Simulation summary

According to AFQMC on cohesion (with the RPA's size correction), CaAl2Ge2O8 (space group P-3, No. 147) has an E_coh (AFQMC) of 5.705 eV atom⁻¹ and a correlation fraction of the cohesive energy (E_coh^corr/E_coh) of 33 %.
According to AFQMC on cohesion (with the RPA's size correction), CsAlO2 (space group Fd-3m) has an E_coh (AFQMC) of 5.30 eV atom⁻¹ and a correlation fraction of the cohesive energy (E_coh^corr/E_coh) of 33.1 %.